Computed values

Crystal; Space group; Method; Result
cubic HfGe5N8; F-43m, #216; SevenNet-0 (machine-learned potential); "unit cell volume 609.4 Å³; number of formula units Z 4"
cubic Mg4Nb4Fe3RuNi4; P-43m, #215; DFT (r2SCAN); unit cell volume (Z = 1) 221.9 Å³